DFT results

## Ti3C2O [#194], element: O
a learned potential, harmonic, at constant volume, on a structure that the potential relaxed and DFT didn't results
harmonic heat capacity at 298 K by a learned potential: 106.8 J/(mol K)

## Pd2InAl [#225]
a learned potential, harmonic, at constant volume, on a structure that the potential relaxed and DFT didn't results
harmonic heat capacity at 298 K by a learned potential: 95.2 J/(mol K)

## V3As4O15 [#8]
a learned potential, harmonic, at constant volume, on a structure that the potential relaxed and DFT didn't results
harmonic heat capacity at 298 K by a learned potential: 381 J/(mol K)

## AgSb5S8 [#2]
a learned potential, harmonic, at constant volume, on a structure that the potential relaxed and DFT didn't results
harmonic heat capacity at 298 K by a learned potential: 325 J/(mol K)